First-principles data

Formula  Symmetry  System  Functional  Remark  Result
La2NBr2F  Ibam  N vacancy  DD-RSH-CAM  further charges may be stable  E(+3/+2) - E_VBM 1.90 eV; E_CBM - E(+3/+2) 2.66 eV; E(+2/+1) - E_VBM 2.90 eV; E_CBM - E(+2/+1) 1.66 eV
rutile TiO2  P42/mnm  Co on Ti's site  r2SCAN with HSE06 band edges  -  E(-2/-3) - E_VBM 3.03 eV; E_CBM - E(-2/-3) 0.36 eV
monoclinic Pb3ZrTi2O9  Cm, No. 8  Tl_Pb center, Wyckoff position 2a (0.33, 0, 0.33)  HSE06  -  E(+1/-1) - E_VBM 0.59 eV; E_CBM - E(+1/-1) 2.79 eV
monoclinic BaW2TeO9  P2_1, No. 4  La_Ba center  DD-RSH-CAM  further charges may be stable  E(+1/0) - E_VBM 4.40 eV; E_CBM - E(+1/0) 1.37 eV
Cs5BiMo4O16  C2/c  F on O's site, site 8f at 0.2 0.44 0.49  HSE06  -  E(+1/0) - E_VBM 3.46 eV; E_CBM - E(+1/0) 1.41 eV; E(0/-1) - E_VBM 4.46 eV; E_CBM - E(0/-1) 0.41 eV
LiAl(NH2)4  P21/c  Li vacancy  r2SCAN+rVV10 with HSE06 band edges  further charges may be stable  E(0/-1) - E_VBM 2.20 eV; E_CBM - E(0/-1) 2.81 eV
Ag3TaS4  P-43m  Ni on Ta's site  HSE06  -  E(0/-1) - E_VBM 0.70 eV; E_CBM - E(0/-1) 2.08 eV; E(-1/-2) - E_VBM 2.03 eV; E_CBM - E(-1/-2) 0.75 eV; E(-2/-3) - E_VBM 2.56 eV; E_CBM - E(-2/-3) 0.22 eV
Cu2ScGaO4  P-3m1  F on O's site, site 2d at 1/3 2/3 0.09  r2SCAN with HSE06 band edges  -  E(+1/0) - E_VBM 2.46 eV; E_CBM - E(+1/0) 0.06 eV
monoclinic SrCuSbOSe2  P2_1/m, No. 11  vanadium substituting for copper  r2SCAN with HSE06 band edges  further charges may be stable  E(+1/-1) - E_VBM 1.35 eV; E_CBM - E(+1/-1) 0.51 eV; E(-1/-2) - E_VBM 1.73 eV; E_CBM - E(-1/-2) 0.13 eV; E(-2/-4) - E_VBM 1.79 eV; E_CBM - E(-2/-4) 0.07 eV
monoclinic Dy2OS2  P2_1/c, No. 14  O_S center, crystallographic site 4e, x/a = 0.18, y/b = 0.63, z/c = 0.58  r2SCAN with HSE06 band edges  4f levels left out  E(+1/0) - E_VBM 0.27 eV; E_CBM - E(+1/0) 3.27 eV
monoclinic HfO2  P21/c  La on Hf's site next to Y on Hf's site  PBE0  the host may rearrange around La_Hf–Y_Hf(0)  E(0/-2) - E_VBM 1.54 eV
tetragonal LiGeBO4  I-4, No. 82  Be_B center  r2SCAN with HSE06 band edges  further charges may be stable  E(0/-1) - E_VBM 1.70 eV; E_CBM - E(0/-1) 5.09 eV
rhombohedral Ca2Hf7O16  R-3, No. 148  Cl_O center, crystallographic site 18f, atomic coordinates (0.01, 0.29, 0.96)  HSE06  -  E(+1/-1) - E_VBM 4.53 eV; E_CBM - E(+1/-1) 1.45 eV
Ruddlesden–Popper NaNdTiO4  P4/nmm, No. 129  Vac_O center, Wyckoff 2c, x = 0.25, y = 0.25, z = 0.91  HSE06  The perfect crystal gains by a distortion that a defect or a carrier set off in another calculation, so it is probably unstable at 0 K, and these numbers are for the undistorted form; 4f levels left out  E(+2/+1) - E_VBM 3.64 eV; E_CBM - E(+2/+1) 0.65 eV; E(+1/0) - E_VBM 3.71 eV; E_CBM - E(+1/0) 0.58 eV
α-Al2O3  R-3c, No. 167  Cl_O-O_i associate  PBE0  -  E(+2/+1) - E_VBM 1.26 eV; E(+1/-1) - E_VBM 4.22 eV
tetragonal BaGe2As2  P4_2mc, No. 105  Te_As center  r2SCAN+rVV10 with HSE06 band edges  -  E(+1/0) - E_VBM 0.69 eV; E_CBM - E(+1/0) 0.01 eV